Calculated properties

Formula, Functional, Remark, Result
R-3m PtCoO2(0001)/Pm-3n Nb3Au(111) stack, r2SCAN+rVV10, -, W_sep 6.16 J m-2; smallest cross-interface atomic separation 2.52 Å; CPD 1.40 eV
I4/mmm SnF4(001) on I4/mmm Ca4Bi2O(001), r2SCAN+rVV10, -, W_sep 1.06 J m-2; smallest cross-interface atomic separation 2.14 Å; dipole potential step across the interface 2.90 eV
I-42d ZnSnSb2(110) on Pnma BiCuS2(100), r2SCAN+rVV10, -, W_sep 0.67 J m-2; smallest cross-interface atomic separation 2.29 Å; dipole potential step across the interface 0.70 eV
R-3m Sb(01-15)/R-3c GaF3(0001) stack, r2SCAN+rVV10, this method failed a lab check: work of separation, W_sep 0.33 J m-2